Calculated properties

When PbHgF4 [P4/mmm] is calculated with r²SCAN+rVV10, the mass density is 8.70 g/cm^3 and the E_coh per atom is 3.35 eV atom⁻¹. When Ga3AlB2P6 [Cm] is calculated with TASK, the calculated largest energy gap near the Fermi level is 1.604 eV and the calculated HOMO-LUMO energy gap ΔE_HL is 1.604 eV. When LaRhSb [Pnma] is calculated with r2SCAN, the N(E_F) divided by the mean N(E) on the emptier side is 1.45 and the electronic density of states (DOS) averaged over the emptier side is 0.52 per eV per atom. We ran r²SCAN, from the optical spectrum on MgPtIn2 [Fm-3m] and found that its intraband plasma frequency is 6.03 eV.